First-principles data

Within DFT (r2SCAN), Ag1 Cr4 Mn1 Se8 in F4̄3m is found to have a unit cell volume (56 atoms) of 1210 Å³.